r2SCAN+rVV10 run on Fm-3m NaF(100) on I4/mmm OsAl2(001) finished: work of separation = 1.01 J m⁻², shortest film–substrate distance = 2.13 Å, interface dipole potential = -4.11 eV